DFT results

CuMg2AlSe4 [I-42m], at 300 K
functional: DFT (r2SCAN)
lattice thermal conductivity within one 100 nm grain (a): 2.9 W/(m K)
lattice thermal conductivity within one 100 nm grain (b): 2.9 W/(m K)
lattice thermal conductivity within one 100 nm grain (c): 2.7 W/(m K)

Zn2MnSbO6 [P1], at 300 K
functional: r2SCAN+U
lattice thermal conductivity within one 100 nm grain (a): 4.1 W/(m K)
lattice thermal conductivity within one 100 nm grain (b): 3.8 W/(m K)
lattice thermal conductivity within one 100 nm grain (c): 3.9 W/(m K)